Computed values

* CaCoNi2Ga4 (R-3m): PBEsol+DMFT γ 13.256 mJ/(mol K²)
* NaHf4N5 (Immm): first-order quasi-harmonic phonons in HSE06 (with r2SCAN's k-mesh correction) orientationally averaged CLTE at T = 300 K calculated with HSE06 7.3 ppm/°C, mean linear thermal expansion coefficient from 300 to 1000 K calculated with HSE06 8.4 ppm/°C, thermodynamic Grüneisen parameter at 300 K calculated with the HSE06 hybrid functional 1.76, HSE06 thermal pressure coefficient at 300 K 4.93 MPa/K, B_Reuss at 300 K from HSE06 223.1 GPa, constant-pressure heat capacity Cp at 300 K (HSE06) 201 J/(mol K)
* Ba2 Pd1 Rb6 (P-3m1): r2SCAN+rVV10, harmonic ratio of the frequencies just above and just below the lowest phonon gap in r2SCAN (1 for a gapless spectrum) 1, zero-point energy (r2SCAN) 8.4 meV atom⁻¹, S_vib(298 K, r2SCAN) 595.8 J/(mol K)
* Bi1 Pd5 Pt6 (Immm): r²SCAN E_above_hull 53 meV atom⁻¹, cohesive energy per atom 4.79 eV per atom, density of states at the Fermi energy 1.35 per eV per atom, bare Sommerfeld coefficient 38.2 mJ/(mol K²), mass density 16.72 g/cc, formation energy with SOC -0.016 eV per atom
* amorphous Hf0.82Lu0.18O0.764N0.764: r2SCAN+rVV10 (remark: a learned potential made the glass) vibrational entropy at 300 K 2.60 k_B per atom, E_ZPE 65.7 meV atom⁻¹
* Cr2Co3Ir3 (Fmmm), +0.75% uniaxial strain along [100]: PBEsol+DMFT γ 44.552 mJ/(mol K²)
* In2 S1 Se1 (R3m): PET-OMAD-S (machine-learned potential) min. optical phonon freq. at Γ (imag. as negative) 53.46 cm^-1, direction-averaged CLTE at 300 K 15.39 ppm/°C, thermodynamic Grüneisen parameter γth at 300 K 1.213, Cp(300 K) 98.16 J/(mol K), entropy at 298.15 K 172.60 J/(mol K)
* B4 V3 (Immm): PBEsol+DMFT γ 7.903 mJ/(mol K²)
* Mo2 Ta1 V2 (R-3m): r²SCAN E_above_hull 46 meV atom⁻¹, cohesive energy per atom 5.83 eV per atom, density of states at the Fermi energy 0.80 per eV per atom, bare Sommerfeld coefficient 9.35 mJ/(mol K²), mass density 10.42 g/cc, formation energy with SOC -0.119 eV per atom
* Co6 Lu1 Ti4 Zr1 (I4/mmm): PBEsol+DMFT γ 64.16 mJ/(mol K²)
* Ca2 N3 Ru1 (Cmce): r²SCAN E_above_hull 109 meV atom⁻¹, cohesive energy per atom 4.71 eV per atom, density of states at the Fermi energy 0.44 per eV per atom, bare Sommerfeld coefficient 6.24 mJ/(mol K²), mass density 4.26 g/cc
* In1 Nb1 S2 (P-6m2): PBEsol+DMFT γ 3.532 mJ/(mol K²)